First-principles data

TaIr2Pd (P4/mmm) by r2SCAN meta-GGA (remark: metallic, and in good metals electrons carry most of the heat) → K/G 1.94, longitudinal speed of sound 5.26 km/s, shear wave velocity 2.91 km/s, mean sound velocity v<sub>m</sub> 3.24 km/s, Debye temperature T<sub>D</sub> 392 K, minimum lattice thermal conductivity κ<sub>min</sub> 1.0 W/(m K)
H1 P1 Sr1 (R3m) by HSE06 hybrid DFT → theoretical direct band gap 2.54 eV, theoretical band gap including spin-orbit coupling 1.52 eV